Crystal, Space group, System, Functional, Remark, Result
barium manganese tungsten oxide BaMnWO6, "P312, trigonal", -1% uniaxial deformation along [11-20], CHGNet 0.3.0 (machine-learned potential), -, volume 15.1 Å³/atom
lithium rubidium sulfate, "P21/c, monoclinic", -, DFT-r2SCAN, -, hole mass (at 16° from c) 22 m_e
antimony thiophosphate, "P21/m, monoclinic", -, r²SCAN+rVV10, -, electron density of states mass 1.4 m_e; effective density of conduction states at 300 K 4e+19 per cm³; distance to the next conduction band 0.25 eV; hole mass 0.42 m_e; hole density of states mass 2.0 m_e; effective density of valence states at 300 K 6.8e+19 per cm³
dithallium tritelluride, "Cc, monoclinic", -, r²SCAN+rVV10, -, elastic constant (C46) 0.0 GPa
La9Ga4 intermetallic, "I4/m, tetragonal", -, optB88-vdW, doubtful: it includes the strain energy of another functional's geometry, energy of formation -0.38 eV/atom
β-AgVO3, Cm, "O vacancy, site 2a at 0.43 0 0.85, in equilibrium with the phases into which the crystal would decompose", r²SCAN with HSE06 band edges, -, formation energy with Fermi level in mid gap 1.13 eV
MnNbO3F, "P21/m, monoclinic", -, DFT-HSE06, -, sizes of the largest moments within atomic spheres (Mn) 4.13 μB
zinc indium tin phosphide ZnIn2SnP4, "I-42m, tetragonal", -, DFT (LDA), -, hole mass (harmonic mean over directions) 0.130 m_e; shear modulus (Hill average) 38.57 GPa; Young's modulus (Hill average) 98.56 GPa; elastic constant C11 107.2 GPa; elastic constant C12 56.53 GPa